Computed values

With hybrid DFT (HSE06), we obtain for PbBeF4 (space group Pnma) a theoretical min. direct gap of 6.72 eV, a theoretical E_g (with SOC) of 6.28 eV and a theoretical minimum vertical band gap in the presence of SOC of 6.28 eV. With DFT (r2SCAN), we obtain for hollandite-type KIr4O8 (space group C2/m) a theoretical E_g (with SOC) of 0.00 eV. With r2SCAN+rVV10, we obtain for monoclinic rubidium manganese zirconium selenide (Rb2MnZr2Se6) (space group C2/m) a minimum Zr–Se interatomic distance of 2.70 Å, a minimum Mn–Se interatomic distance of 2.72 Å and a minimum Rb–Se interatomic distance of 3.38 Å. With DFT (r2SCAN), we obtain for orthorhombic lanthanum iridium germanide (La3Ir2Ge3) (space group Cmcm) an ε″ (interband, 0.5 eV) of 60, an ε″ (interband, 0.75 eV) of 40, an ε″ (interband, 1 eV) of 30, an ε″ (interband, 1.25 eV) of 22, an ε″ (interband, 1.5 eV) of 16 and an ε″ (interband, 2 eV) of 15. With DFT (r2SCAN), we obtain for a (010) slab of orthorhombic Ni-Sn compound Ni3Sn (space group Pmmn) (top layer NiSn, then 2 Ni and, on the other side, top layer 2 Ni, then NiSn) a mean surface excess energy per unit area of 1.97 J/m2 and an average of the principal surface stresses (mean of both faces, tension positive) of 0.7 N/m. Calculations on cubic cesium palladium hydride (Cs2PdH6) (space group Fm-3m) with MACE-MPA-0 (machine-learned potential) yield a lowest q = 0 optical phonon frequency ν_opt (minus sign if imaginary) of 57.59 cm^-1. With r2SCAN with spin–orbit coupling, we obtain for monoclinic K2Ba(NO2)4 (space group C2/m) a SOC-corrected r2SCAN band gap of 2.64 eV. With DFT (r2SCAN), we obtain for hexagonal Ca-Pd-Ag compound CaPd2Ag3 (space group P6/mmm) an unscreened plasma frequency of 5.49 eV, a root mean square (RMS) electron velocity on the Fermi surface of 8.94 ×10⁵ m/s, a ρ_0 × λ of 15.2 ×10⁻¹⁶ Ω m², a min. plasma freq. of 5.43 eV, a Drude plasma energy (maximum over directions) of 5.62 eV and a product of resistivity and electron mean free path along the most favourable axis of 14.1 ×10⁻¹⁶ Ω m². With r2SCAN with spin–orbit coupling, we obtain for free carriers (electrons) in tetragonal BeCdSi2P4 (space group I-4) a Seebeck coefficient α for a doping density of 1e+18/cm³ at room temperature of -511 μV/K, a Seebeck coefficient α for a doping density of 1e+19/cm³ at room temperature of -316 μV/K, a Seebeck coefficient α for a doping density of 1e+20/cm³ at room temperature of -142 μV/K and a Seebeck coefficient α for a doping density of 1e+21/cm³ at room temperature of -46 μV/K. Calculations on rhombohedral sodium mercury manganese iodide (Na2HgMnI6) (space group R3) with r2SCAN+U+rVV10 yield a density-of-states mass of conduction electrons of 7.6 m_0, an effective density of states for electrons at room temperature of 5.2e+20 per cm³, a splitting between the lowest CB and the next like-spin CB of 0.01 eV, a m_h* of 3.1 m_0, a m_dh* of 7.5 m_0 and an effective DOS N_v (T = 300 K) of 5.2e+20 per cm³. Calculations on rhombohedral Cs2B2ZrO6 (space group R-3m) with TASK yield a CBM effective mass of 1.26 m_0. With hybrid DFT (HSE06), we obtain for monoclinic ordered BaInAs0.25P0.75 (space group Pm) a theoretical band-gap energy of 0.00 eV. With DFT (PBEsol), we obtain for monoclinic sodium lanthanum indium telluride (NaLa2InTe4) (space group P2/m) a lowest q = 0 optical phonon frequency ν_opt (minus sign if imaginary) of 35.68 cm^-1. Calculations on LiAcPt2Ge2 (space group P-3m1) with DFT (r2SCAN) yield a volume per atom of 19.8 Å3/atom. With DFT (r2SCAN), we obtain for rhombohedral Sr2NH (space group R-3m) a frequency of the most intense IR-active phonon of 253 cm^-1, an intensity of the strongest IR band of 2851 km/mol, a combined IR intensity of all vibrational modes of 6772 km/mol and a highest longitudinal-optic (LO) polar mode frequency of 843 cm^-1. With r2SCAN with HSE06 band edges, we obtain for an interstitial Fe atom in gallium arsenide (GaAs) a no. of unpaired electrons for defect charge +1 of 3 and a no. of unpaired electrons for defect charge 0 of 2.